Calculations on the (010) surface of Mg3ZnO4 (space group Pmmm) (ending in MgZnO2 over Mg2O2, from the bulk band edges) with r2SCAN yield a surface electron affinity of 1.33 eV.

With r2SCAN, we obtain for the (021) face of PtSnSe (space group Pca2₁, #29) (outermost layer half a plane of Se, subsurface Pt) a work function of 4.88 eV.

With HSE06 with spin–orbit coupling, we obtain for electrons as charge carriers in La₂W₃O₁₂ (space group C2/c, #15) a Seebeck coefficient at 600 K (doping 1e+18 per cm³) of -660 μV/K, a Seebeck coefficient at 600 K (doping 1e+19 per cm³) of -462 μV/K, a Seebeck coefficient at 600 K (doping 1e+20 per cm³) of -267 μV/K and a Seebeck coefficient at 600 K (doping 1e+21 per cm³) of -89 μV/K.

Calculations on AlInGa₂As₃Sb (space group Amm2, #38) ((001) biaxial strain, ε∥ = +4.5%, ε⊥ = 0) with r2SCAN yield a mean distance to the nearest neighbour of 2.608 Å, a shortest distance from In to its first shell of neighbours of 2.663 Å and a longest distance from In to its first shell of neighbours of 2.770 Å.

Calculations on SrSb₅ (space group C2/m, #12) with r²SCAN+rVV10 yield a states at Fermi level with spin-orbit coupling of 0.38 per eV per atom.

Calculations on BaRhF₅ (space group C2/c, #15) with r2SCAN yield an electrons per atom (filled shells, Ba 5p) of 5.9, a band centre from the valence band top (filled shells, Ba 5p) of -11.04 eV, an electrons per atom (filled shells, Rh 4d) of 7.0, a band centre from the valence band top (filled shells, Rh 4d) of -1.98 eV, an electrons per atom (filled shells, F 2p) of 5.7 and a band centre from the valence band top (filled shells, F 2p) of -4.19 eV.

With HSE06 with spin–orbit coupling, we obtain for electrons as charge carriers in monazite-type BiPO₄ (space group P2₁/c, #14) a highest power factor over relaxation time (300 K) of 8.1 ×10¹⁰ W/(m K² s), a highest power factor over relaxation time (600 K) of 15 ×10¹⁰ W/(m K² s) and a highest power factor over relaxation time (900 K) of 19 ×10¹⁰ W/(m K² s).

Calculations on a dilute Sc impurity in orthorhombic NiGe with r2SCAN (remark: it replaces Ge; with a chemical potential of -0.23 eV for the replaced atom) yield a heat of solution from its element of -0.68 eV.

Calculations on Ba₂MoAgO₆ (space group C2/m, #12) with optB88-vdW yield a formation energy of -2.50 eV per atom.

Calculations on Sc6Pt5Ag (space group Immm) with r2SCAN yield a volume of 18.0 Å³ per atom.

With r²SCAN+rVV10, we obtain for Eu4As2O (space group I4/mmm) a mean Bader charge (Eu) of 1.32 e, a mean Bader charge (As) of -1.91 e and a mean Bader charge (O) of -1.44 e.

With r²SCAN with HSE06 band edges, we obtain for the silver vacancy in Ag₃Sn₂Si₃P₆ (space group I-43m, #217) (in the growth limit that most favours this defect) a formation energy with Fermi level in mid gap of -0.22 eV.

Calculations on La₅CuGa₄ (space group P4/mmm, #123) with r2SCAN yield an interband ε2 (0.5 eV) of 39, an interband ε2 (0.75 eV) of 40, an interband ε2 (1 eV) of 44, an interband ε2 (1.25 eV) of 42, an interband ε2 (1.5 eV) of 33 and an interband ε2 (2 eV) of 24.

With r2SCAN, we obtain for Co₂RhIr (space group I-4m2, #119) a calculated band gap of 0.00 eV.

With r2SCAN, we obtain for CsGa3(SeO3)2F6 (space group P63mc) a shear modulus of 26.6 GPa, a Young's modulus of 65.1 GPa, a Poisson ratio of 0.22, a density of 4.39 g/cm³, a hydrostatic bulk modulus of 31.7 GPa and a universal anisotropy index of 2.0.

Calculations on amorphous Fe62B26Nb12 with r2SCAN (remark: a learned potential made the glass) yield a density of 7.421 g/cm³ and a formation energy of -0.030 eV/atom.